According to r2SCAN+rVV10, monoclinic zirconium titanium sulfide Zr₂TiS₆ [C2/m] has a 4d orbital population per Zr atom (occupied states) of 2.6, a 3d orbital population per Ti atom (occupied states) of 2.6, a 3p orbital population per S atom (occupied states) of 4.6 and a sulfur 3p band centre (filled states only, valence band top at zero) of -2.55 eV.